Computed values

| Crystal | Symmetry | Case | Method | Remark | E_form (EF at midgap) [eV] |
|---|---|---|---|---|---|
| Cu2CdSnTeSe3 | Cm, No. 8 | Pr_Cd, defect formation energy minimized over growth conditions | r2SCAN+rVV10 with HSE06 band edges | - | 1.36 |
| BaCa5Te6 | C2/m, No. 12 | I_Te, 8j site at (0.24, 0.33, 0.74), most favorable growth conditions for the defect | r2SCAN+rVV10 with HSE06 band edges | further charges may be stable | -0.77 |